HISS gives the (010) surface of MgZn3S4 (Cm) (9.6 Å film) an E$_{vac}$ − E$_{CBM}$ of 2.89 eV.
r²SCAN+rVV10 gives a Ba$_{3}$As$_{4}$(010) slab (Fdd2, orthorhombic) (top layer BaAs, then BaAs$_{2}$, from the bulk band edges) an E$_{vac}$ − E$_{CBM}$ of 2.63 eV.
DFT-PBEsol predicts that a KFrCl$_{2}$(11$\bar{2}$0) slab (R$\bar{3}$m, rhombohedral) (t$_{film}$ = 4.7 Å) has an E$_{vac}$ − E$_{CBM}$ of 1.40 eV.
DFT-HSE06 predicts that the (01-12) surface of MgPdF6 (R-3) (ending in F over 2 F, from the bulk band edges) has an E$_{vac}$ − E$_{CBM}$ of 6.85 eV.
r²SCAN+rVV10 gives a cubic cesium silver antimony chloride(111) slab (top layer half a plane of Ag, then CsCl$_{3}$, from the bulk band edges) an E$_{vac}$ − E$_{CBM}$ of 3.43 eV.
DFT-HSE06 predicts that a β-zinc diphosphide(110) slab (top layer 2 Zn, then ZnP, from the bulk band edges) has an E$_{vac}$ − E$_{CBM}$ of 3.36 eV.
DFT-PBEsol predicts that a double perovskite strontium cobalt tungstate(100) slab (I4/m, tetragonal) (t$_{film}$ = 5.5 Å) (remark: not the ground state) has an E$_{vac}$ − E$_{CBM}$ of 3.90 eV.
DFT-HSE06 gives a Nb$_{3}$CuO$_{8}$(10$\bar{1}$) slab (P2$_{1}$/c, monoclinic) (top layer 4 O, then Nb, from the bulk band edges) an E$_{vac}$ − E$_{CBM}$ of 4.46 eV.
DFT-HSE06 gives a CoMgSrF$_{6}$(10$\bar{1}$1) slab (P$\bar{3}$1c, trigonal) (top layer F, then F and Co, from the bulk band edges) an E$_{vac}$ − E$_{CBM}$ of 1.57 eV.
DFT-HSE06 predicts that the (110) surface of Ca2CdAsBi (Cmc21) (8.6 Å film) has an E$_{vac}$ − E$_{CBM}$ of 2.53 eV.
DFT-r2SCAN predicts that a Ga$_{3}$Ir(111) slab (P4$_{2}$/mnm, tetragonal) (top layer Ga, then half a plane of Ga and 2 Ga, from the bulk band edges) has an E$_{vac}$ − E$_{CBM}$ of 4.30 eV.
DFT-r2SCAN predicts that a lithium azide(11$\bar{2}$0) slab (R$\bar{3}$m, rhombohedral) (t$_{film}$ = 9.7 Å) has an E$_{vac}$ − E$_{CBM}$ of 2.20 eV.